formula	space group	system	functional	result
ordered Sn₀.₂₅Si₀.₇₅	Imm2, orthorhombic	-	r²SCAN	calculated band gap 0.35 eV
Sr2CuP2O8	C2/m	-	r²SCAN	volume per atom 14.2 A^3/atom
WMoRu2	I4/mmm	-	vdW-DF-cx	volume per atom 14.6 A^3/atom
strontium zinc oxide	Pnma, orthorhombic	P = 8 GPa	rigid-ion Morse (force field)	lowest optical-branch frequency at the BZ center (negative for an imaginary mode) 35.21 cm⁻¹
MgAg3Ga7	P3m1	-	r²SCAN	plasma energy 6.58 eV; RMS Fermi velocity 9.36 ×10⁵ m/s; λ × ρ0 11.3 ×10⁻¹⁶ Ω m²; smallest intraband plasma frequency 5.28 eV; ħω_p (max) 7.14 eV; resistivity–mean free path product along the best axis 9.88 ×10⁻¹⁶ Ω m²
Cs4WO5	I4	-	DD-PBE0	calculated band gap 5.59 eV
potassium copper trifluoride	P4/mbm, tetragonal	-	r²SCAN	298 K rms displacement ⟨u_c²⟩^(1/2) of potassium atoms 0.120 Å; K RMS displacement ⊥ c at 298 K 0.125 Å; 298 K rms displacement ⟨u_c²⟩^(1/2) of copper atoms 0.076 Å; Cu RMS displacement ⊥ c at 298 K 0.086 Å; 298 K rms displacement ⟨u_c²⟩^(1/2) of fluorine atoms 0.122 Å; F RMS displacement ⊥ c at 298 K 0.129 Å
Ba₂MnAs₂	Ibam, orthorhombic	-	r2SCAN+rVV10	elastic tensor component C11 68.6 GPa; elastic tensor component C12 31.4 GPa; elastic tensor component C13 26.8 GPa; elastic tensor component C22 80.2 GPa; elastic tensor component C23 18.0 GPa; elastic tensor component C33 84.1 GPa